{"compound": "cristobalite-type BPO4", "method": "r²SCANh", "remark": "of the electrons alone, at long wavelengths", "refractive index": 1.58, "Δn": 0.00555, "measured": "refractive index = 1.597 (high-cristobalite type, at 589 nm, mean index), size of the birefringence = 0.0052 (at 1014 nm)"}
{"compound": "Ti3Nd2BaO10", "space_group": "#11", "method": "revPBE+D3", "remark": "of the electrons alone, at long wavelengths", "refractive index": 2.31, "Δn": 0.115}
{"compound": "AlTaO4", "space_group": "C2/m", "method": "r²SCAN, of the electrons alone, at long wavelengths", "refractive index": 1.910, "Δn": 0.087}